Simulation summary

DFT (PBEsol) gives YGa2 in P6/mmm a unit cell volume (Z = 1) of 60.55 Å³.
DFT (PBE) gives BiP in R3m a unit cell volume (hexagonal axes) of 158.0 Å³ and a number of atoms in the cell of 6.
r2SCAN meta-GGA predicts that CuMg2GaS4 in I-4 has a unit cell volume (Z = 2) of 328.3 Å³ and a volume per atom of 20.52 Å³.
DFT (PBE) gives Ni2Cu3 in C2/m a unit cell volume of 115.0 Å³ and a number of formula units Z of 2.
DFT (PBEsol) gives cubic Ca3PCl3 a unit cell volume of 177.7 Å³, a number of atoms in the cell of 7 and a volume per atom of 25.39 Å³.
PET-OMAD-S+D3(BJ) (machine-learned potential) gives CuAlCl2Br2 in Cm a unit cell volume of 254.7 Å³ and a number of atoms in the cell of 12.
PBE+D3(BJ) gives InBPSb in R3m a unit cell volume (hexagonal axes, 12 atoms) of 259.4 Å³ and a volume per atom of 21.62 Å³.
BEEF-vdW gives AlAs a unit cell volume of 189.2 Å³ and a number of atoms in the cell of 8.
rev-vdW-DF2 predicts that NbS2 in R-3m has a unit cell volume (hexagonal axes, 9 atoms) of 175.6 Å³.
r2SCAN meta-GGA gives CaC2-type BaO2 a unit cell volume of 99.54 Å³ and a number of formula units Z of 2.
DFT (PBE) gives ordered Hf0.5Ti0.5Ge in Pmma a unit cell volume of 142.3 Å³ and a number of atoms in the cell of 8.
DFT (PBE) gives HfMnP in P4/nmm a unit cell volume of 86.72 Å³ and a number of atoms in the cell of 6.
DFT (PBEsol) gives SnS2 in Fm-3m a unit cell volume of 260.2 Å³ and a number of formula units Z of 4.
rev-vdW-DF2 predicts that Hf2TaS4Se2 in Cm has a unit cell volume (18 atoms) of 392.6 Å³ and a volume per atom of 21.81 Å³.
r2SCAN meta-GGA gives CsNaSeF6 in P312 a unit cell volume (9 atoms) of 182.1 Å³.
r2SCAN meta-GGA gives RhAu in P4/mmm a unit cell volume (Z = 1) of 31.53 Å³.